Calculated properties

## Mn(BH$_{4}$)$_{2}$ [I4$_{1}$/acd]
HSE06 results
calculated E$_{g}$ (direct): 5.30 eV

## C10H6Cd2Cl4CuN4O4 [C2/c]
r2SCAN+rVV10 results
average QTAIM atomic volume of Cu: 9.6 Å³
average QTAIM atomic volume of Cd: 15.6 Å³
average QTAIM atomic volume of C: 9.2 Å³
average QTAIM atomic volume of O: 16.0 Å³
average QTAIM atomic volume of N: 13.9 Å³
average QTAIM atomic volume of H: 5.4 Å³

## V$_{5}$RuGa$_{2}$ [P-4m2]
r²SCAN results
vanadium 3d occupation number per atom: 4.0
V 3d-band center vs. E$_{F}$ (occupied states): -1.51 eV
ruthenium 4d occupation number per atom: 7.3
Ru 4d-band center vs. E$_{F}$ (occupied states): -2.85 eV
gallium 4s occupation number per atom: 1.2
Ga 4s-band center vs. E$_{F}$ (occupied states): -7.37 eV

## YAg$_{40}$Sb$_{7}$S$_{32}$ [Cm]
r2SCANh results
magnetic moment per atom: 0.00 Bohr magnetons per atom

## LiErGe [P-62m], electrons
r2SCAN + SOC results
remark: The undoped crystal's own electrons and holes change the coefficient by 10 μV/K or more up to 10²⁰ per cm³ at 300 K, up to 10²⁰ at 600 K and up to 10²⁰ at 900 K, and the second set's often at heavier doping and lower temperature too. Those values hang on the overlap, and on giving electrons and holes the same relaxation time. r2SCAN can close a real gap. In the DFT code and without spin-orbit coupling, HSE06 gives these bands no gap
absolute Seebeck coefficient S(T = 900 K) at doping level N = 1e+18 cm⁻³: -25 μV K⁻¹
absolute Seebeck coefficient S(T = 900 K) at doping level N = 1e+19 cm⁻³: -27 μV K⁻¹
absolute Seebeck coefficient S(T = 900 K) at doping level N = 1e+20 cm⁻³: -45 μV K⁻¹
absolute Seebeck coefficient S(T = 900 K) at doping level N = 1e+21 cm⁻³: -45 μV K⁻¹

## Y$_{2}$Se$_{5}$ [Cmcm]
r2SCAN+rVV10 results
V/N: 22.9 Å3/atom

## Sc$_{3}$MgZn$_{4}$ [I4/mmm]
r²SCAN results
average QTAIM atomic volume of Sc: 12.3 Å³
average QTAIM atomic volume of Mg: 6.2 Å³
average QTAIM atomic volume of Zn: 25.1 Å³

## K$_{3}$CuO$_{3}$ [P-1]
r2SCAN + SOC results
r2SCAN E$_{g}$ w/ SOC: 1.49 eV

## LuPtAu [P-62m]
r²SCAN results
crystal density: 16.02 g/cc
signed distance to the hull of all other phases (positive above): 66 meV per atom
cohesive energy: 5.49 eV per atom
density of states at the Fermi level: 0.44 per eV per atom

## SnTi$_{2}$S$_{6}$ [C2/m]
r2SCAN+rVV10 results
wavenumber of the lowest-lying optical phonon at the Brillouin zone centre (negative if imaginary): 63.74 1/cm

## K$_{2}$HgSnSe$_{4}$ [I-42m]
r2SCAN+rVV10 results
vibrational free energy at 50 K: 20 meV per atom
vibrational free energy at 100 K: 13 meV per atom
vibrational free energy at 200 K: -16 meV per atom
vibrational free energy at 298 K: -56 meV per atom
vibrational free energy at 600 K: -223 meV per atom
vibrational free energy at 1000 K: -504 meV per atom

## Sc$_{2}$TiPtN [P4/mmm]
r²SCAN results
EFG tensor eigenvalue V$_{zz}$ for Sc: -5.31 ×10²¹ V/m²
electric field gradient asymmetry η at the scandium nucleus: 0.38
absolute value of the nuclear quadrupole coupling constant of scandium: 28.3 MHz
highest ν$_{NQR}$(Sc): 5.97 MHz
EFG tensor eigenvalue V$_{zz}$ for Ti: -12.4 ×10²¹ V/m²
electric field gradient asymmetry η at the titanium nucleus: 0.00

## LaFeP [P4/nmm]
r2SCAN+rVV10 results
rigidity modulus: 39.6 GPa
E-modulus: 91.4 GPa
Poisson's ratio ν: 0.15
crystal density: 6.12 g/cc
bulk modulus −V(∂P/∂V): 36.2 GPa
A$_{U}$: 3.4

## MnZn$_{5}$ [Cmmm]
PBEsol results
wavenumber of the lowest-lying optical phonon at the Brillouin zone centre (negative if imaginary): 118.2 1/cm

## Ba$_{2}$TaN$_{3}$ [Cmce]
r²SCAN results
conduction-band density-of-states effective mass: 0.93 m_0
electron effective density of states (Nc) at 300 K: 2.2e+19 cm^-3
CB1–CB2 separation: 0.22 eV
valence-band hole effective mass: 1.9 m_0
DOS effective mass m*$_{DOS}$ (holes): 2.3 m_0
effective density of states for holes at T = 300 K: 8.8e+19 cm^-3

## non-crystalline Ta-Si-O (cation ratio Ta:Si = 78:22)
r2SCAN+rVV10 results
remark: a learned potential made the glass
average Born effective charge of O: -2.34 e
average Born effective charge of Si: 4.06 e
average Born effective charge of Ta: 6.04 e